Calculated properties

compound; space group; method; remark; result
RhZr₃Te₃; No. 176; r2SCAN+rVV10; -; "unit cell volume (Z = 2) 407.5 Å³; volume per atom 29.11 Å³"
PtF₃; No. 167; HSE06 hybrid DFT; doubtful: it relaxed to a cell whose proportions differ from the given one's by over 8%; unit cell volume (hexagonal axes, Z = 6) 371.1 Å³
β-LiFePO₄; -; r2SCAN+U; -; unit cell volume (28 atoms) 283.6 Å³
IrCo₃; No. 187; DFT (PBE); -; "unit cell volume (Z = 1) 48.46 Å³; volume per atom 12.12 Å³"